DFT results

Compound  Space group  System  Method  Result
HoCu2Ge2  I4/mmm  -  r²SCAN  density of electronic states at εF 0.21 per eV per atom
BaPdH2Cl8  P-1  -  r2SCAN+rVV10  energy above the convex hull 23 meV per atom; cohesive energy Ec 3.03 eV per atom; calculated density 3.35 g/cm^3
Cu4InB6Se6  R-3  temperature: 400  r²SCAN  4-phonon to total scattering rate ratio for heat-carrying modes (phonon BTE, r2SCAN, 400 K) 14.2 %; cutoff MFP giving half of the total lattice thermal conductivity at 400 K by the BTE with the r2SCAN meta-GGA 17.6 nm
Ca5Y  P2/m  -  r²SCAN  electron occupation of the 4d subshell per yttrium atom 2.3; mean energy of the filled yttrium 4d states measured from the Fermi level -0.63 eV